Fm-3m Au(100) on P21/m Bi2In4S9(100) was studied in r2SCAN+rVV10 with HSE06 band edges (remark: this method failed a lab check: a barrier's change between two metals on one substrate), where its hole barrier equals 1.83 eV.